DFT results

At the r2SCAN-L level, Ag1 Ca2 in Pnma (remark: doubtful: it includes the strain energy of another functional's geometry) shows a structural energy difference relative to the I4/mcm form of 21.57 meV per atom.